Simulation summary

| formula | space group | case | functional | remark | net spin moment [μB per atom] |
|---|---|---|---|---|---|
| LaMgGe | Pnma | - | r2SCAN meta-GGA | - | 0.26 |
| La3Ge2Cl | C2/m | - | r2SCAN meta-GGA | - | 0.00 |
| MnCo4Sn6 | Cm | - | r2SCAN meta-GGA | the magnetic order is undecided | 0.00 |
| tetragonal MnFeAs | P4/nmm | - | r2SCAN meta-GGA | - | 0.93 |
| KNaPaCl6 | P-31c | - | r²SCAN+rVV10 | - | 0.11 |
| GdCuSb2 | P4/nmm | - | r²SCAN+rVV10 | the magnetic order is undecided | 0.00 |
| TiMnO3-II | - | pressure: 2.5 GPa | HSE06 hybrid DFT | - | 0.00 |
| In3O4 | Fd-3m | - | r2SCAN meta-GGA | - | 0.00 |